SCAN gives WN (P63mc, hexagonal) (remark: doubtful: it includes the strain energy of another functional's geometry) an energy relative to the Pnma structure of 130.8 meV/atom. r2SCAN+rVV10 predicts that Hf0.82Lu0.18O1.91 glass (remark: a learned potential made the glass) has a harmonic heat capacity (500 K) of 0.313 J/(g K) and a harmonic heat capacity (600 K) of 0.323 J/(g K). r2SCAN with HSE06 band edges predicts that a V_O center in orthorhombic Bi2WO6 (Pca21, orthorhombic) (on the 4a site, fractional coordinates 0.24, 0.5, 0.78) (remark: further charges may be stable) has a zero phonon line (hole capture at charge 0) of 2.55 eV, a relaxation energy (hole capture at charge 0) of 0.89 eV, a mean phonon energy (hole capture at charge 0) of 40 meV, a lower bound on the Huang Rhys factor (hole capture at charge 0) of 22.3, a classical barrier to nonradiative capture (hole capture at charge 0) of 0.77 eV and an emission peak if radiative (hole capture at charge 0) of 1.66 eV. r2SCAN gives BaPbGeO4 (P212121, orthorhombic) a field gradient Vzz (Ge) of -5.05 ×10²¹ V/m², a field gradient's asymmetry (Ge) of 0.55, a quadrupole coupling size (Ge) of 23.9 MHz and a highest NQR line (Ge) of 3.89 MHz. r2SCAN+rVV10 predicts that Cs3Ag2PuCl8 (C2/m, monoclinic) has a magnetisation of 0.12 T. r2SCAN shifted to the HSE06 gap predicts that SrMg2S3 (P-3m1, trigonal) has an onset of direct absorption at 1 per μm of 3.99 eV, a calculated onset above band gap of 0.46 eV, an onset of direct absorption at 10 per μm of 4.45 eV, a direct absorption at 589 nm of 0.00 per μm and an efficiency of an ideal solar cell 0.5 μm thick by direct absorption of 0.0 %. r2SCAN+rVV10 gives a Mg_V center (site 1 of 3) in TiV3O6 (R3m, rhombohedral) (substitution level 1/9) (remark: doubtful: it includes the strain energy of another functional's geometry) a substitution energy of -0.79 eV. r2SCAN with HSE06 band edges predicts that a Mg_Al center in AlSnSbO6 (P-31c, trigonal) (defect formation energy minimized over growth conditions) (remark: further charges may be stable) has a formation energy with Fermi level in mid gap of 1.74 eV. r2SCAN predicts that Chevrel-phase SrMo6S8 has an absorption of a small sphere in water (400 to 700 nm) of 6.9 μm²/μm³ and an absorption of a small sphere in water (700 to 1350 nm) of 1.4 μm²/μm³. r2SCAN predicts that Na3AuS2 (R-3c, rhombohedral) has a vibrational free energy (50 K) of 29 meV/atom, a vibrational free energy (100 K) of 25 meV/atom, a vibrational free energy (200 K) of 4 meV/atom, a vibrational free energy (298 K) of -28 meV/atom, a vibrational free energy (600 K) of -168 meV/atom and a vibrational free energy (1000 K) of -413 meV/atom. MS-PBEl gives Au2SnSb (P4/mmm) (remark: doubtful: it includes the strain energy of another functional's geometry) an energy relative to the R-3m order of 3.470 meV/atom. r2SCAN+rVV10 gives a cubic GaSb (110)/hexagonal SrIn2P2 (10-12) stack, lattice match 2 a work of separation of 0.850 J/m², a shortest distance across of 2.35 Å and an interface dipole of 0.114 eV. r2SCAN + spin-orbit coupling predicts that conduction electrons in NdCuW2O8 (P-1, triclinic) has a Seebeck coefficient at 300 K (doping 1e+18 per cm³) of -614 μV/K, a Seebeck coefficient at 300 K (doping 1e+19 per cm³) of -416 μV/K, a Seebeck coefficient at 300 K (doping 1e+20 per cm³) of -222 μV/K and a Seebeck coefficient at 300 K (doping 1e+21 per cm³) of -67 μV/K. r2SCAN gives anosovite-type Ta3N5 a rms displacement along one axis (N, 0 K) of 5.2 pm, a rms displacement along one axis (N, 300 K) of 6.9 pm, a rms displacement along one axis (Ta, 0 K) of 2.7 pm and a rms displacement along one axis (Ta, 300 K) of 5.4 pm. r2SCAN gives the Si_Y–V_Y pair in C-type Y2O3 (remark: the host may rearrange around Si_Y–v_Y(-4); Si_Y–v_Y(-4) may not be converged) a metastable transition level above valence band (-3/-4) of 4.34 eV. PBEsol gives Ba3SnO5 (P-43m, cubic) a formation energy of -2.39 eV/atom. r2SCAN predicts that ScPt2Zn2 (P21/m, monoclinic) has a unscreened plasma energy of free electrons of 4.68 eV, a least unscreened plasma energy over polarisations of 3.87 eV, a lowest plasmon of 12.46 eV, a plasmonic quality −ε1/ε2 at 633 nm of 0.05, a sunlight absorbed by an opaque piece of 41 % and a daylight through a 10 nm film of 27 %. r2SCAN predicts that In3Sn (P4/mmm, tetragonal) has a width of hyperbolic range of 0.00 eV and a mean interband ε2 from 800 to 2500 nm of 52. HSE06 gives HfNS (P-3m1) a calculated band gap of 0.72 eV. r2SCAN gives Cu2ZnSiS4 (Pc, monoclinic) an elastic constant (C11) of 176 GPa, an elastic constant (C12) of 51.0 GPa, an elastic constant (C13) of 48.9 GPa, an elastic constant (C22) of 139 GPa, an elastic constant (C23) of 64.4 GPa and an elastic constant (C33) of 133 GPa. r2SCAN gives Cu2SbSe4 (P-42m, tetragonal) a mean Bader charge (Cu) of 0.46 e, a mean Bader charge (Sb) of 1.11 e and a mean Bader charge (Se) of -0.51 e. HSE06+BSE gives Rb2TaNbO6 (Imm2, orthorhombic) (with the lattice vectors of K2TaNbO6) a binding energy of the lowest direct exciton of 0.377 eV and a refractive index at 589 nm with excitons of 2.398. r2SCAN+rVV10 predicts that HfTe4 (P4/mcc, tetragonal) has an elastic constant (C11) of 82.6 GPa, an elastic constant (C12) of 21.1 GPa, an elastic constant (C13) of 3.3 GPa, an elastic constant (C33) of 74.9 GPa, an elastic constant (C44) of 16.4 GPa and an elastic constant (C66) of 30.7 GPa. r2SCAN predicts that LaZn6Ga2 (P4/mmm) has an absorption of a small sphere in water (400 to 700 nm) of 9.6 μm²/μm³ and an absorption of a small sphere in water (700 to 1350 nm) of 3.4 μm²/μm³.